First-principles data

[DFT-r2SCAN] Y3IrO in Cmcm, orthorhombic, N_i (remark: with one O atom pushed out of its site): relaxation volume Ω_rel of an interstitial nitrogen atom = 8.5 Å3